Computed values

According to r²SCAN, W3MoB4 (#38) has a modulus of elasticity in shear of 208.2 GPa and an E-modulus of 521 GPa.
According to r²SCAN, Ca4MgSi2N6 (C2/m) has an electronic dielectric constant of 4.69, a frequency of the lowest Γ-point optical mode of 91 cm⁻¹, a highest phonon frequency at Γ with the non-analytical term correction of 958 cm⁻¹ and a mean polar phonon frequency of 120 cm⁻¹.
At the PBEsol level, sodium (#229) shows a polycrystalline Poisson's ratio ν (Hill average) of 0.352. Experimentally, Na (Im-3m) has a Poisson's ratio of 0.34 (bcc, 298 K, annealed).
At the r²SCAN level, B2 YZn (Pm-3m) (+3% uniaxial strain along [001], other dimensions held) shows an electron-phonon resistivity at 300 K of 40.3 μΩ-cm. Experimentally, unstrained YZn (β' (ordered beta-brass type), Pm-3m) has a resistivity of 30 μΩ cm (single crystal, 298 K, approximate value).